compound; symmetry; theory; remark; result
Mn3Zn2; #123; r2SCAN; the magnetic order is undecided; net magnetization 0.8 μB/atom
anti-Ruddlesden–Popper Ca4Bi2O; -; HSE06; -; "calculated minimum vertical gap between the valence and conduction bands 1.77 eV; D_calc 5.30 g cm⁻³; energy relative to competing phases -62 meV per atom"